Cs3 Se4 U1 [No. 13] / r²SCAN+rVV10 / mean atoms-in-molecules (AIM) basin volume for Cs: 40.5 Å3 / mean atoms-in-molecules (AIM) basin volume for U: 20.4 Å3 / mean atoms-in-molecules (AIM) basin volume for Se: 40.5 Å3
Fe6 Si1 V1 [No. 123] / DFT (r2SCAN) / mean atoms-in-molecules (AIM) basin volume for V: 9.8 Å3 / mean atoms-in-molecules (AIM) basin volume for Fe: 11.6 Å3 / mean atoms-in-molecules (AIM) basin volume for Si: 13.3 Å3